1. Cu2SnTaTe5 [P1, #1]: r2SCAN+rVV10 density 6.67 g/cm³, energy above competing phases 74 meV/atom, cohesive energy 3.84 eV/atom, states at Fermi level 0.31 per eV per atom
2. K2Ge3Cl8 [C2/m, #12]: r2SCAN+rVV10 volume 28.7 Å³/atom
3. K2FeBr4 [P-1]: r2SCAN+U+rVV10 energy above hull 29 meV/atom, density 3.31 g/cm³
4. ScPdPtCu [I-4m2, #119]: r2SCAN meta-GGA states at Fermi level with spin-orbit coupling 0.27 per eV per atom
5. Sr2Ag3Ga [Pmm2, #25]: r2SCAN meta-GGA states at the Fermi level 0.70 per eV per atom
6. Hf2VIr3 [R-3m, #166]: r2SCAN meta-GGA magnetic moment 0.00 μB/atom
7. Ba2MgAu4Si3 [P-4m2, #115]: r2SCAN meta-GGA (remark: metallic, and in good metals electrons carry most of the heat) bulk over shear modulus 2.28, longitudinal sound speed 3.73 km/s, transverse sound speed 1.96 km/s, mean sound speed 2.19 km/s, Debye temperature 233 K, minimum lattice thermal conductivity 0.54 W/(m K)
8. CsRbKH3 [P21/m]: HSE06 hybrid DFT theoretical least direct gap 3.81 eV, theoretical band gap with spin-orbit coupling 3.81 eV